DFT-r2SCAN predicts that the (110) surface of La3Ge6N11 (P4bm) has a surface energy σ of 1.78 J m⁻².
DFT-PBEsol predicts that Ba2SrAu3O6 (C2/m) has a polycrystalline longitudinal elastic wave velocity vl of 3.244 km/s, a S-wave velocity of the polycrystalline material of 1.338 km/s and a Debye characteristic temperature from elastic data of 162.2 K.
r2SCAN+rVV10 predicts that PdSCl4 (C2/c) has a CBM effective mass of 0.98 m0.
r2SCAN+U gives CuNiGaF6 (P-31c) an energy above the convex hull of 117 meV atom⁻¹ and a volumetric mass density of 4.78 g/cc.
DFT-r2SCAN predicts that ScHfRuAl (P4mm) has a N(EF) with SOC of 0.34 per eV per atom and an atomisation energy per atom including spin-orbit effects of 5.55 eV atom⁻¹.
r2SCAN+rVV10 gives CsInSnBr6 (P312) a number of 5p electrons per cesium atom in filled states of 6.0, an occupied Cs 5p band center relative to the valence band maximum of -7.42 eV, a number of 5s electrons per indium atom in filled states of 0.9, an occupied In 5s band center relative to the valence band maximum of -6.34 eV, a number of 5p electrons per indium atom in filled states of 1.5 and a number of 5s electrons per tin atom in filled states of 2.0.
DFT-HSE06 gives NaGd2WO6 (C2/m) a calculated smallest direct gap of 1.99 eV.
r2SCAN+U+rVV10 predicts that (NH4)2MnCl6 (I4/m) has an energy above the convex hull of 0.0 meV atom⁻¹ and a volumetric mass density of 2.23 g/cc.
DFT-r2SCAN predicts that PdPtSi (Pnma) has a R at λ = 450 nm of 46 %, a R at λ = 550 nm of 53 %, a R at λ = 633 nm of 56 % and a R at λ = 650 nm of 57 %.
DFT-r2SCAN predicts that Rb2K2IrO4 (C2/m) has an electron density-of-states effective mass of 9.8 m0, a conduction-band effective DOS at 300 K of 7.7e+20 cm⁻³, an energy separation to the next conduction band of the same spin of 0.00 eV, an effective mass (holes) of 33 m0, a DOS effective mass m*_DOS (holes) of 15 m0 and a NV (300 K) of 1.4e+21 cm⁻³.
DFT-r2SCAN predicts that Mg4SSe3 (Amm2) has a CBM effective mass of 0.24 m0.
DFT-r2SCAN predicts that Sr6(BP4O16)(PO4) (I-4c2) has a frequency of the highest phonon mode of 1219 cm⁻¹, an ωLO,max at Γ of 1219 cm⁻¹, an average phonon frequency of 466 cm⁻¹, a ΘD from the first moment of the phonon DOS of 894 K, a largest frequency gap in the phonon band structure of 164 cm⁻¹ and an energy of zero-point lattice vibrations of 86.7 meV atom⁻¹.